DFT results

Cs3InGa8 (space group I-4m2) by r2SCAN meta-GGA → formation energy relative to the convex hull 0.0 meV atom⁻¹, cohesive energy (E_coh) 2.50 eV/atom, density 5.42 g/cm³
Na2PdO2 (space group Immm), Na on Pd's site by r2SCAN with HSE06 band edges → unpaired electron number in the q = 0 state 1, unpaired electron number in the q = -1 state 0.00
lithium strontium hafnium fluoride Li₂SrHfF₈ (space group I4̄) by r2SCAN meta-GGA → ⟨V_Bader⟩(Li) 3.2 Å3, ⟨V_Bader⟩(Sr) 15.6 Å3, ⟨V_Bader⟩(Hf) 9.2 Å3, ⟨V_Bader⟩(F) 14.2 Å3
NiSnO3 (space group R-3) by r2SCAN meta-GGA → formation energy -1.53 eV/atom
CaCrO4 (space group I41/amd), at 2.5 GPa by DFT (PBEsol) → calculated bandgap energy 2.20 eV
lithium stannate (space group Immm) by r2SCAN meta-GGA → formation energy -2.05 eV/atom
NaAuSe2 (space group P21/c), electrons by HSE06 + spin-orbit coupling → Seebeck coefficient at 900 K and a carrier concentration of 1e+18 cm⁻³ -748 μV K⁻¹, Seebeck coefficient at 900 K and a carrier concentration of 1e+19 cm⁻³ -550 μV K⁻¹, Seebeck coefficient at 900 K and a carrier concentration of 1e+20 cm⁻³ -352 μV K⁻¹, Seebeck coefficient at 900 K and a carrier concentration of 1e+21 cm⁻³ -155 μV K⁻¹
intermetallic Ni₅Sn (space group Cmmm) by r2SCAN meta-GGA → lowest zone-center optical phonon frequency (negative if imaginary) 137.2 cm^-1
C₈H₆F₃NO (space group P1̄) by rVV10 (remark: without LO-TO splitting) → highest optical phonon frequency at Γ 3338 cm^-1
AgHgSI (space group Pmma) by r2SCAN+rVV10 → bulk-to-shear modulus ratio 4.90, vl 2.41 km/s, shear sound velocity 0.96 km/s, average speed of sound 1.09 km/s, T_Debye 106 K, κL,min 0.26 W/(m·K)
vacancy-ordered double perovskite Cs2PtBr6 (space group Fm-3m) by r2SCAN+rVV10 → constant-volume specific heat capacity at 298 K 0.232 kJ/(kg K)
PdPtTeO₆ (space group P3̄1c) by r2SCAN meta-GGA → ⟨V_Bader⟩(Pd) 14.6 Å3, ⟨V_Bader⟩(Pt) 12.5 Å3, ⟨V_Bader⟩(Te) 8.9 Å3, ⟨V_Bader⟩(O) 11.9 Å3
Fm3̄m LaBi(100) deposited on Fm3̄m GeTe(100) by r2SCAN+rVV10 (remark: this method failed a lab check: work of separation) → work of separation 0.71 J m⁻²
zirconium tetrachloride (space group P2/c), p-type conduction by HSE06 + spin-orbit coupling → Seebeck coefficient at room temperature and a carrier concentration of 1e+18 cm⁻³ 688 μV K⁻¹, Seebeck coefficient at room temperature and a carrier concentration of 1e+19 cm⁻³ 490 μV K⁻¹, Seebeck coefficient at room temperature and a carrier concentration of 1e+20 cm⁻³ 295 μV K⁻¹, Seebeck coefficient at room temperature and a carrier concentration of 1e+21 cm⁻³ 124 μV K⁻¹
zinc sulfate (space group Pnma), electron carriers by HSE06 + spin-orbit coupling → Seebeck coefficient at 900 K and a carrier concentration of 1e+18 cm⁻³ -539 μV K⁻¹, Seebeck coefficient at 900 K and a carrier concentration of 1e+19 cm⁻³ -342 μV K⁻¹, Seebeck coefficient at 900 K and a carrier concentration of 1e+20 cm⁻³ -159 μV K⁻¹
intermetallic La₄PtAg₃ (space group P4/mmm) by r2SCAN meta-GGA → unscreened plasma energy of the conduction electrons 4.45 eV, minimum unscreened plasma energy over polarizations 4.10 eV, position of the lowest plasmon resonance 10.64 eV, negative of the ratio of the real to the imaginary part of the permittivity at 633 nm 0.03, fraction of incident sunlight absorbed by an opaque specimen 42 %, luminous transmittance of a 10 nm thick film 33 %
Mg3Ag2Sn (space group P4/mmm) by r2SCAN meta-GGA → CIELAB lightness 93, CIELAB a* 0.00, CIELAB b* 4, colour coordinate C* (CIELAB) 4
intermetallic CaIr₂Ga₂ (space group I4/mmm) by r2SCAN meta-GGA → DOS at EF with SOC 0.34 per eV per atom
CsCl-type MgRh (space group Pm3̄m) by r2SCAN meta-GGA → superconducting critical temperature Tc at μ* = 0.10 0.00 K, superconducting critical temperature Tc at μ* = 0.16 0.00 K
Na6P4O10·4H2O (space group P-1) by r2SCAN meta-GGA → average partial charge on sodium by Bader partitioning 0.90 e, average partial charge on hydrogen by Bader partitioning 0.62 e, average partial charge on phosphorus by Bader partitioning 2.61 e, average partial charge on oxygen by Bader partitioning -1.49 e
magnesium vanadium fluoride MgVF₆ (space group Fm3̄m) by r2SCAN meta-GGA (remark: doubtful: the run may have ended in a false, metastable or unconverged electronic or spin state) → calculated bandgap energy 0.00 eV
gold gallium selenide AuGaSe₂ (space group P4₂/m) by HSE06 hybrid DFT → calculated minimum direct band gap 3.799 eV, median energy of optical transitions 6.741 eV
Ba2Co(OH)6 (space group P21/c) by r2SCAN+U → max. phonon frequency 3735 cm^-1, highest Γ-point LO phonon wavenumber 3735 cm^-1, average phonon frequency 814 cm^-1, Debye characteristic temperature from the first moment of the phonon spectrum 1561 K, largest frequency gap in the phonon band structure 2728 cm^-1, zero-point vibrational energy 151.3 meV atom⁻¹
ordered Ba₀.₇₅Sr₀.₂₅C₂ (space group C2), +3.6% shear strain between [100] and [010] by DFT (PBEsol) (remark: without LO-TO splitting) → highest optical phonon frequency at Γ 1865 cm^-1
Cd4Ta2O9 (space group P-3c1) by HSE06 hybrid DFT → calculated bandgap energy 3.88 eV
Sc₂AlGeC (space group P4/mmm) by r2SCAN meta-GGA → G 70.1 GPa, Young's modulus (Y) 175 GPa, Poisson's ratio ν 0.25, density 4.20 g/cm³, bulk modulus under hydrostatic loading 117 GPa, universal anisotropy index A^U 0.54
PdF5 (space group C2/c) by r2SCAN+rVV10 → formation energy relative to the convex hull 34 meV atom⁻¹, cohesive energy (E_coh) 2.62 eV/atom, density 4.61 g/cm³
L21 Fe₂VGa by r2SCAN meta-GGA → magnetization M 0.00 μB/atom
Au₂Sb₂Te (space group Cmc2₁) by r2SCAN+rVV10 (remark: metallic, and in good metals electrons carry most of the heat) → bulk-to-shear modulus ratio 5.25, vl 3.04 km/s, shear sound velocity 1.18 km/s, average speed of sound 1.34 km/s, T_Debye 136 K, κL,min 0.35 W/(m·K)
NaZnSiO₃(OH) (space group P2₁2₁2₁), at 300 K by r2SCAN meta-GGA → lattice thermal conductivity (κl) along [100] 2.3 W/(m·K), κ_lat (b axis) 1.7 W/(m·K), LTC along the c-axis 1.8 W/(m·K)
yttrium tantalum platinum silicide Y₂TaPt₃Si₄ (space group P4̄m2) by r2SCAN meta-GGA → EFG tensor eigenvalue Vzz for Y -2.22 ×10²¹ V/m², ηQ(Y) 0.80, ηQ(Ta) 0.00
intermetallic Co₂RhPt (space group I4/mmm) by r2SCAN meta-GGA → μ_0M_s 1.25 T, DOS spin polarization at EF -58 %